First-principles data

| crystal | space group | system | theory | ⟨dNN(Si–O)⟩ [angstrom] | ⟨dNN(Ge–O)⟩ [angstrom] |
|---|---|---|---|---|---|
| SrSi0.5Ge0.5O3 | C2/c | random alloy | r2SCAN | 1.63 | 1.75 |